At the rev-vdW-DF2 level, Sn$_{2}$TiS$_{6}$ (#12) shows a cell volume V (Z = 2) of 396.2 Å³.
At the PET-MAD-S 1.6 (machine-learned potential) level, YLuP$_{4}$C$_{4}$ (#83) shows a cell volume V of 158.1 Å³ and a number of formula units Z of 1.
According to PBEsol, MnSn4 (Fmmm) has a cell volume V of 475.2 Å³ and a number of formula units Z of 4.
According to r²SCAN, ScCo2NiC (P4/mmm) has a cell volume V of 54.87 Å³ and a number of atoms in the cell of 5.